Simulation summary

| Crystal | Symmetry | System | Theory | Lattice thermal conductivity (kL) [W/(m K)] | Isotopically pure lattice thermal conductivity [W/(m K)] | κL at 100 nm grain size [W/(m K)] | Lattice thermal diffusivity (D_lat) [mm²/s] | Constant-volume heat capacity [MJ/(m³ K)] | Heat-capacity-weighted relative anharmonic linewidth (% of phonon frequency) |
|---|---|---|---|---|---|---|---|---|---|
| Ba2Cu(PO4)2 | No. 12 | temp. 300 K | r2SCAN | 3.0 | 3.0 | 2.2 | 1.7 | 1.81 | 2.5 |